Calculated properties

PBEsol gives Ga5N3As2 (C2) a 50th-percentile optical transition energy of 4.449 eV.